DFT results

Within PBEsol, Nb5Mn [P4/mmm, tetragonal] is found to have a volume of the conventional unit cell (6 atoms) of 97.43 Å³.
Li8SiO6 [Cm, monoclinic] was studied in HSE06, where its volume of the conventional unit cell equals 274.2 Å³ and its number of atoms in the cell equals 30.
Hg3NbF6 [P-31m, trigonal] was studied in rev-vdW-DF2, where its volume of the conventional unit cell equals 173.1 Å³ and its number of atoms in the cell equals 10.
MgHg2Zn5S8 [P3m1, trigonal] was studied in r2SCAN, where its volume of the conventional unit cell (16 atoms) equals 342.9 Å³.
WV [Pm-3m, cubic] was studied in LDA, where its volume of the conventional unit cell equals 27.64 Å³, its number of atoms in the cell equals 2 and its volume per atom equals 13.82 Å³.
Within LDA, C [Fd-3m, cubic] is found to have a volume of the conventional unit cell of 44.14 Å³ and a number of atoms in the cell of 8.
Within MACE-MPA-0 (machine-learned potential), MnGe3S2Se2 [Imm2, orthorhombic] is found to have a volume of the conventional unit cell of 332.3 Å³, a number of atoms in the cell of 16 and a volume per atom of 20.77 Å³.
ZnInAlS4 [I-4, tetragonal] was studied in PBEsol, where its volume of the conventional unit cell equals 309.2 Å³ and its number of formula units Z equals 2.
Within LDA, MgGe2 [I4/mmm, tetragonal] is found to have a volume of the conventional unit cell (6 atoms) of 111.4 Å³.
TiVNi2Ge4 [I4/mmm, tetragonal] was studied in PBEsol, where its volume of the conventional unit cell (Z = 2) equals 215.2 Å³.
BiPTe2S [P2/m, monoclinic] was studied in r²SCAN+D3(BJ), where its volume of the conventional unit cell equals 282.3 Å³ and its number of formula units Z equals 2.
Within N12, SiO2 [C2, monoclinic] is found to have a volume of the conventional unit cell of 386.1 Å³ and a number of atoms in the cell of 24.
Re2AgIn [P4/mmm, tetragonal] was studied in r2SCAN, where its volume of the conventional unit cell (Z = 1) equals 66.25 Å³.
ScAsO4 [I41/a, tetragonal] was studied in MACE-MPA-0 (machine-learned potential), where its volume of the conventional unit cell equals 259.5 Å³ and its number of formula units Z equals 4.
AgScSe2 [P212121] was studied in r2SCAN, where its volume of the conventional unit cell equals 357.3 Å³, its number of formula units Z equals 4 and its volume per atom equals 22.33 Å³.
Within AM05, LuAuSi [P63mc] is found to have a volume of the conventional unit cell (6 atoms) of 111.6 Å³.